DFT results

When In5AsSb4 (R3m, no. 160) is calculated with WC, the unit cell volume (hexagonal axes) is 1016 Å³ and the number of formula units Z is 3.
When LaScPd2InGa (Cm) is calculated with r²SCAN, the unit cell volume is 255.8 Å³, the number of atoms in the cell is 12 and the volume per atom is 21.32 Å³.
We ran PBE+rVV10L on zinc-blende tin carbide and found that its unit-cell volume is 131.4 Å³ and its number of atoms in the cell is 8.
When CdCs2Ge3S8 (P2_12_12_1, no. 19) is calculated with GGA-PBE, the cell volume is 1793 Å³, the number of atoms in the cell is 56 and the volume per atom is 32.02 Å³.
We ran r²SCAN on AgGe2P3 (Cc, no. 9) and found that its unit-cell volume is 500.2 Å³, its number of atoms in the cell is 24 and its volume per atom is 20.84 Å³.
We ran r²SCAN on the Ni-Pt-Cu-In compound NiPtCuIn (F-43m, no. 216) and found that its cell volume (Z = 4) is 230.2 Å³.
When the barium magnesium molybdenum oxide Ba2MgMoO6 (Fm-3m, no. 225) is calculated with MACE-MPA-0 (machine-learned potential), the unit cell volume (40 atoms) is 551.7 Å³.
When HfTaNb2N4 (Pmm2) is calculated with PET-OMat-S (machine-learned potential), the cell volume (8 atoms) is 88.34 Å³.
We ran r²SCAN on Pr2Cd6O10 (C2/m, no. 12) and found that its unit cell volume is 511.6 Å³ and its number of formula units Z is 2.
When Al2GeO5 (C2/c, no. 15) is calculated with HSEsol, the unit cell volume is 282.6 Å³ and the number of formula units Z is 4.
When the hafnium telluride HfTe4 (P4/mcc, no. 124) is calculated with PET-OMAD-S (machine-learned potential), the unit cell volume (10 atoms) is 306.9 Å³ and the volume per atom is 30.69 Å³.
When the lanthanum yttrium copper oxide LaYCu2O4 (C2/m, no. 12) is calculated with SevenNet-0 (machine-learned potential), the unit cell volume (16 atoms) is 272.5 Å³.
We ran r²SCAN on CrAu14In (Amm2) and found that its volume of the unit cell (32 atoms) is 565.1 Å³.
We ran r2SCAN+rVV10 on the zirconium titanium tin sulfide ZrTiSnS6 (P3m1, no. 156) and found that its volume of the unit cell is 195.7 Å³, its number of atoms in the cell is 9 and its volume per atom is 21.74 Å³.
We ran GGA-PBE on ferrous oxide (FeO) (P4/nmm, no. 129) and found that its volume of the conventional unit cell (Z = 2) is 39.32 Å³.
We ran PET-MAD-S 1.6 (machine-learned potential) on silver tetraiodozincate (Ag2ZnI4) (Aem2, no. 39) and found that its unit cell volume is 1003 Å³ and its number of formula units Z is 4.
We ran SCAN+rVV10 on Hg3AsClI2 (Pm, no. 6) and found that its volume of the conventional unit cell is 224.7 Å³ and its number of atoms in the cell is 7.
When the magnesium lanthanum copper phosphide MgLaCuP2 (Cm, no. 8) is calculated with r²SCAN, the unit-cell volume (10 atoms) is 206.3 Å³.
We ran GGA-PBEsol on the magnesium zinc oxide MgZnO2 (P3m1, no. 156) and found that its cell volume is 142.4 Å³ and its number of formula units Z is 3.
We ran r²SCAN on the vanadium chromium manganese silicide VCrMnSi (F-43m, no. 216) and found that its unit cell volume (16 atoms) is 188.0 Å³ and its volume per atom is 11.75 Å³.
When the Li-In compound Li2In3 (P4/mmm, no. 123) is calculated with GGA-PBEsol, the unit cell volume is 407.4 Å³ and the number of atoms in the cell is 20.
When the tantalum tin telluride Ta2Sn3Te10 (P-3m1, no. 164) is calculated with rev-vdW-DF2, the cell volume is 448.3 Å³ and the number of formula units Z is 1.
When the tin selenide SnSe3 (P2_1/m, no. 11) is calculated with r2SCAN+rVV10, the conventional cell volume (Z = 2) is 218.0 Å³.
We ran PET-MAD-S 1.6+D3(BJ) (machine-learned potential) on ordered Ca0.5Sr0.5F2 (P4/nmm, no. 129) and found that its volume of the conventional unit cell (12 atoms) is 181.9 Å³.